Simulation summary

theta-CuAl2; GGA-PBE; unit cell volume (Z = 4): 178.4 Å³
Co4Ge (space group I4/m, tetragonal); HSE; unit cell volume: 120.2 Å³; number of formula units Z: 2
HfTiCN (space group I-4m2, tetragonal); r2SCAN+SOC; unit cell volume: 176.5 Å³; number of formula units Z: 4
In6N2P3As (space group P3m1, trigonal); WC; unit cell volume (Z = 1): 267.0 Å³; volume per atom: 22.25 Å³
TlCrF6 (space group R-3, rhombohedral); PET-OMat-S (machine-learned potential); unit cell volume (hexagonal axes, Z = 3): 444.9 Å³
FeAs2O4 (space group P42/mbc, tetragonal); r2SCAN+U; unit cell volume: 408.8 Å³; number of formula units Z: 4
U6Ni6Sb5As3 (space group R3); r2SCAN+rVV10; unit cell volume (hexagonal axes): 1179 Å³; number of formula units Z: 3
MgTe (space group P4/m); r2SCAN+rVV10; unit cell volume: 685.4 Å³; number of formula units Z: 8
TiZrO4 (space group I-4m2, tetragonal); GGA-PBE; unit cell volume: 157.3 Å³; number of atoms in the cell: 12
WAl2B2 (space group Imm2); MACE-MPA-0 (machine-learned potential); unit cell volume: 124.3 Å³; number of atoms in the cell: 10
Ti5Ir (space group C2/m); r²SCAN; unit cell volume (Z = 2): 194.4 Å³; volume per atom: 16.20 Å³
Ga2MgSr (space group R3m, rhombohedral); r2SCAN+D3(BJ); unit cell volume (hexagonal axes, 12 atoms): 306.3 Å³
In2TiZr3C2 (space group P3m1, trigonal); r2SCAN+rVV10; unit cell volume: 139.3 Å³; number of formula units Z: 1
Sn2Li5 (space group R-3m, rhombohedral); GGA-PBEsol; unit cell volume (hexagonal axes): 372.6 Å³; number of formula units Z: 3
AlSiP3 (space group Pnma, orthorhombic); r2SCAN+rVV10; unit cell volume (Z = 4): 353.2 Å³
Co4HfZrSi4 (space group C2/m); r²SCAN; unit cell volume: 263.4 Å³; number of formula units Z: 2; volume per atom: 13.17 Å³
WLa2O6 (space group C2/c, monoclinic); r²SCAN; unit cell volume (Z = 8): 1058 Å³
Sn5O6 (space group P21/c, monoclinic); r²SCAN; unit cell volume: 396.9 Å³; number of atoms in the cell: 22; volume per atom: 18.04 Å³
SnGd2O4 (space group C2/c, monoclinic); r2SCAN+rVV10; unit cell volume (56 atoms): 878.6 Å³
PbGeP2 (space group I-42d, tetragonal); PET-OMAD-S (machine-learned potential); unit cell volume: 375.8 Å³; number of atoms in the cell: 16
Au2ZrSr (space group P4/mmm, tetragonal); LDA; unit cell volume: 88.67 Å³; number of atoms in the cell: 4
TaMoC2 (space group P-3m1, trigonal); LAK; unit cell volume: 45.48 Å³; number of atoms in the cell: 4
BiTeI (space group P3m1, trigonal); r2SCAN+D3(BJ); unit cell volume: 115.8 Å³; number of atoms in the cell: 3
Al5Co2 (space group P63/mmc, hexagonal); RPBE; unit cell volume (28 atoms): 395.4 Å³; volume per atom: 14.12 Å³
TiCoCuAl (space group Pmmm); OFR2; unit cell volume: 50.66 Å³; number of formula units Z: 1
Ba2CrS4 (space group P21/m); r²SCAN; unit cell volume: 384.9 Å³; number of atoms in the cell: 14
LuMoO4Br (space group P-1); GGA-PBEsol; unit cell volume (14 atoms): 237.6 Å³
Cd2Si2As3N (space group C2, monoclinic); GGA-PBEsol; unit cell volume: 320.2 Å³; number of formula units Z: 2
trigonal IrTe2; rVV10; unit cell volume (3 atoms): 77.82 Å³
Cu3Ge (space group Pm-3m, cubic); SCAN+rVV10; unit cell volume (4 atoms): 48.53 Å³; volume per atom: 12.13 Å³
NaAlS2 (space group C2/c); r2SCAN+rVV10; unit cell volume: 1350 Å³; number of formula units Z: 16
PdRuGe2 (space group P21, monoclinic); GGA-PBE; unit cell volume (Z = 2): 122.9 Å³